Ca3Pd6SnPb2 [Immm]; DFT-r2SCAN; unit cell volume (Z = 2): 472.3 Å³
breithauptite (nickel antimonide) [P6_3/mmc, #194]; DFT-PBE; unit cell volume: 70.42 Å³; number of atoms in the cell: 4
zinc orthovanadate [Cmce, #64]; DFT-r2SCAN; unit cell volume (52 atoms): 576.7 Å³; volume per atom: 11.09 Å³
VMoPt4 [Pmmm]; DFT-PBEsol; unit cell volume (Z = 1): 87.19 Å³; volume per atom: 14.53 Å³